Simulation summary

1. Ga4SnO7 in Pmn21: r2SCAN E_hull 95 meV per atom, E_coh 4.75 eV atom⁻¹, crystallographic density Dx 4.84 g/cm³, DFT+SOC formation energy -1.875 eV atom⁻¹